DFT results

* Rb2K2HgSb2 (#166): r²SCAN+rVV10 Rb RMS displacement per axis at 298 K 0.205 Å, K RMS displacement per axis at 298 K 0.187 Å, Hg RMS displacement per axis at 298 K 0.165 Å, Sb RMS displacement per axis at 298 K 0.168 Å
* SrCuZnGa2 (I-4m2): r2SCAN meta-GGA average volume per atom 20 Å³/atom
* Rb2CuBrCl3 (#41): r²SCAN + SOC orbital magnetic moment of copper with spins along c 0.029 Bohr magnetons, orbital magnetic moment of bromine with spins along c 0.001 Bohr magnetons, Cu orbital moment for magnetization along the b axis 0.043 Bohr magnetons, Br orbital moment for magnetization along the b axis 0.011 Bohr magnetons
* I-42d AgGaSe2(101) on I-42d MgSiAs2(101), fit 2: r²SCAN+rVV10 (remark: this method missed its lab check) band offset VBM(AgGaSe2) − VBM(MgSiAs2) -0.66 eV, band offset CBM(AgGaSe2) − CBM(MgSiAs2) -1.28 eV
* TiCo3Zn2 (Cmmm): r2SCAN meta-GGA net magnetization 0.0 Bohr magnetons per atom
* Ba2CaTeO6 (Fm-3m), O vacancy: r²SCAN with HSE06 band edges (remark: further charges may be stable) zero-phonon line (ZPL) for electron capture at q = +1 2.86 eV, relaxation energy for electron capture in charge state +1 1.34 eV, avg. phonon energy (e⁻ capture at q = +1) 59 meV, lower-bound estimate of the Huang–Rhys parameter S for electron trapping in charge state +1 22.8, classical electron capture barrier ΔE_b (initial charge +1) 0.44 eV, luminescence band maximum for radiative capture of an electron by the defect with charge +1 1.53 eV
* Ba12SrCa3Ru8O36 (#164): r2SCAN meta-GGA largest on-site spin moment (sphere-integrated) 1.42 Bohr magnetons
* In7AlAs8 (#216), indium-site magnesium (MgIn), site 24g at 0.0 0.25 0.25: HSE06 hybrid DFT (-/0) CTL above the VBM 0.04 eV, (-/0) CTL below the CBM 0.66 eV
* Li2CrF6 (#14): r²SCAN+U net magnetization 0.2 Bohr magnetons per atom
* cubic TiN(100)/tetragonal Ba4Sb2O(001) interface: r²SCAN+rVV10 (remark: this method failed a lab check: work of separation) work of interfacial separation 0.58 J/m^2
* Mg4Te3Se (#25), temperature: 600, bands: hse06, carriers: holes, doping: 19: AMSET without the carriers' screening of phonons (r²SCAN's bands fitted to HSE06's, with spin-orbit coupling) AMSET-calculated hole mobility μ_h at 600 K 7 cm²/Vs, μ_h (AMSET, 600 K, second-best axis) 4 cm²/Vs, POP share of the total hole scattering rate at 600 K (pure crystal) 90 %, intrinsic hole–polar-phonon scattering rate at 600 K 233.7 per ps, hole mobility at p = 10¹⁹ cm⁻³ and 600 K (AMSET) 5 cm²/Vs, AMSET electrical conductivity at 600 K for a hole concentration of 10¹⁹ cm⁻³ 8 S/cm
* Ta2NbVN4 (#25): r2SCAN meta-GGA density of electronic states g(E) within roughly 0.2 eV on either side of the Fermi level 0.059 states/eV per atom
* Ba3Ag2Au (Cmmm): r2SCAN meta-GGA DOS at E_F with SOC 0.87 per eV per atom
* CaPd6Au5 (#71): r2SCAN meta-GGA ΔH_f -0.3 eV/atom
* tetragonal NbAs(103)/orthorhombic Sr2Si(001) interface: r²SCAN+rVV10 (remark: this method failed a lab check: work of separation) work of interfacial separation 1.61 J/m^2
* Tl2ScTiTe4 (#10): r2SCAN meta-GGA (remark: the magnetic order is undecided) maximum local magnetic moment 0.90 Bohr magnetons, saturation magnetization 0.05 T, modulus of the electron spin polarization P(E_F) 70 %, energy by which FM order is favored over the best competing order -1 meV per magnetic atom
* Se_P at the In0.5Al0.5P/In0.5Ga0.5P(001) interface, 0.78×10¹⁴ per cm²: r2SCAN meta-GGA impurity segregation energy (interface minus bulk In0.5Ga0.5P) 0.07 eV, impurity segregation energy (interface minus bulk In0.5Al0.5P) -0.02 eV
* Mg5CdO6 (#12), mobile electrons: HSE06 + SOC Seebeck coefficient at 600 K and a carrier concentration of 1e+18 cm⁻³ -442 uV/K, Seebeck coefficient at 600 K and a carrier concentration of 1e+19 cm⁻³ -249 uV/K, Seebeck coefficient at 600 K and a carrier concentration of 1e+20 cm⁻³ -91 uV/K
* Sr4Ca5La (#123): r2SCAN meta-GGA E above hull 43 meV atom⁻¹, E_coh per atom 2.12 eV/atom, mass per unit volume 2.39 g/cm³
* AlxGa1−xN (x = 0.8125)/AlxGa1−xN (x = 0.5) heterojunction on AlN(0001): HSE06 + SOC band offset CBM(Al0.5Ga0.5N) − CBM(Al0.8125Ga0.1875N) -0.449 eV, calculated band gap of Al0.8125Ga0.1875N 5.180 eV, calculated band gap of Al0.5Ga0.5N 4.367 eV
* Ti4Zn (#139): r2SCAN meta-GGA average volume per atom 17 Å³/atom
* NaTlCdCl6 (#163): r²SCAN+rVV10 Cl 3p-band center vs. VBM (occupied states) -1.10 eV
* Cs2AgNbSe4 (#70): an optimally tuned hybrid (PBE-based, with a spin-orbit correction) calculated optimally tuned hybrid-functional separation between the lowest direct gap and the fundamental gap 0.13 eV
* K3CaCe2S6 (#12): HSE06 hybrid DFT calculated bandgap 0.3 eV